DFT results

## ZrSi5C6 [P3m1]
LDA results
unit cell volume: 133.1 Å³
number of atoms in the cell: 12

## Ba2AuN [R3m]
SevenNet-l3i5 (machine-learned potential) results
unit cell volume (hexagonal axes): 353.9 Å³
number of formula units Z: 3

## CaAl2Si2 [P-3m1]
SevenNet-0 (machine-learned potential) results
conventional cell volume: 106.7 Å³
number of formula units Z: 1
volume per atom: 21.34 Å³

## WMo5 [C2/m]
EAM (force field) results
conventional cell volume: 188.5 Å³
number of formula units Z: 2

## HfNbO4 [Pc]
MACE-MPA-0 (machine-learned potential) results
cell volume V (12 atoms): 132.6 Å³

## rhenium ditelluride (ReTe2) [Pa-3]
PET-OMat-S (machine-learned potential) results
cell volume: 282.2 Å³
number of formula units Z: 4

## LaSb5O12 [R-3m]
CHGNet 0.3.0+D3(BJ) (machine-learned potential) results
unit cell volume (hexagonal axes, Z = 3): 756.5 Å³

## ThCr2Si2-type SrCo2Si2 [I4/mmm]
SOGGA results
unit cell volume: 156.9 Å³
number of atoms in the cell: 10

## zinc antimony nitride (Zn2SbN3) [Imm2]
r2SCAN results
unit-cell volume (12 atoms): 154.6 Å³

## Sc6Se5 [C2/m]
r2SCAN results
volume of the conventional unit cell (22 atoms): 467.9 Å³

## manganese(II) titanate (MnTiO3) [R3c]
HSE06 results
unit cell volume (hexagonal axes, Z = 6): 320.1 Å³
volume per atom: 10.67 Å³

## Cu7Ag [Fm-3m]
GFN1-xTB (tight binding) results
unit cell volume (Z = 4): 466.4 Å³

## RbScZnBr4Cl2 [C2]
SevenNet-l3i5+D3(BJ) (machine-learned potential) results
unit cell volume (Z = 2): 567.9 Å³

## MgMoN2 [R3m]
r2SCAN results
volume of the unit cell (hexagonal axes, 12 atoms): 116.9 Å³
volume per atom: 9.740 Å³

## KZr4N5 [R-3m]
r²SCAN+rVV10 results
conventional cell volume (hexagonal axes): 397.5 Å³
number of atoms in the cell: 30
volume per atom: 13.25 Å³

## Zn2SiGeP3Sb [P1]
PBEsol results
conventional cell volume (8 atoms): 168.2 Å³

## cubic perovskite potassium manganese trifluoride
PBE results
remark: not the ground state
volume of the unit cell: 76.65 Å³
number of formula units Z: 1
volume per atom: 15.33 Å³

## La3PtCu [C2/m]
r2SCAN results
cell volume V: 565.5 Å³
number of formula units Z: 4
volume per atom: 28.27 Å³

## RuTa3S6 [P6322]
r2SCAN results
volume of the conventional unit cell: 342.8 Å³
number of formula units Z: 2

## NaLiAl2Se4 [C2221]
PBEsol results
volume of the conventional unit cell: 804.6 Å³
number of formula units Z: 4
volume per atom: 25.14 Å³

## W5Mo3 [R32]
MACE-MPA-0 (machine-learned potential) results
volume of the unit cell (hexagonal axes): 386.6 Å³
number of formula units Z: 3

## Pb4Sn3S7 [Imm2]
HSE12 results
unit-cell volume (28 atoms): 719.6 Å³
volume per atom: 25.70 Å³

## Nb2Ni3Al [P63/mmc]
MACE-MPA-0 (machine-learned potential) results
unit cell volume (Z = 2): 163.1 Å³

## Bi2GeTe4 [R-3m]
r²SCAN+rVV10 results
cell volume (hexagonal axes, 21 atoms): 682.3 Å³

## BaMg2Pb2 [P4/nmm]
PBEsol results
unit cell volume: 297.6 Å³
number of formula units Z: 2
volume per atom: 29.76 Å³

## Ta6C5 [Cmmm]
r2SCAN results
volume of the unit cell: 261.8 Å³
number of formula units Z: 2
volume per atom: 11.90 Å³

## WV4 [I4/m]
r2SCAN results
volume of the unit cell: 138.3 Å³
number of formula units Z: 2

## Zn2TeSe [Cm]
MACE-MPA-0 (machine-learned potential) results
remark: doubtful: this method may have relaxed the cell to another structure than the given one
volume of the unit cell (16 atoms): 495.6 Å³

## PbCd4Te5 [R3m]
r2SCAN results
unit cell volume (hexagonal axes, 30 atoms): 1124 Å³
volume per atom: 37.48 Å³

## Hf2TiMnAl3 [P6mm]
PBEsol results
unit cell volume (7 atoms): 114.3 Å³

## La3B2 [R-3]
r2SCAN results
unit cell volume (hexagonal axes, Z = 9): 1099 Å³

## SrCS3 [R3c]
r²SCAN+rVV10 results
unit cell volume (hexagonal axes): 663.3 Å³
number of formula units Z: 6
volume per atom: 22.11 Å³